Computed values

Calculations on C18H10Cl2CuN4 (P-1) with r2SCAN+rVV10 yield a volume of the unit cell (70 atoms) of 756.7 Å³. Calculations on CsAgSn3 (I4mm) with DFT-r2SCAN yield a unit-cell volume (Z = 2) of 308.1 Å³. With r2SCAN+rVV10, we obtain for barium orthotellurate (Ba3TeO6) (R-3) a unit cell volume (hexagonal axes) of 1111 Å³ and a number of atoms in the cell of 60. With DFT-r2SCAN, we obtain for intermetallic Ba3V4Ag3 (C2/m) a unit cell volume of 4349 Å³ and a number of atoms in the cell of 160.